| Compound | Space group | System | Theory | Median heat-carrier MFP [nm] | Median velocity of the phonons responsible for heat conduction [km s⁻¹] | Median lifetime of heat-carrying phonons [ps] |
|---|---|---|---|---|---|---|
| MgTe | R3̄m, no. 166 | at 600 K | r2SCAN+rVV10 | 30 | 1.7 | 13 |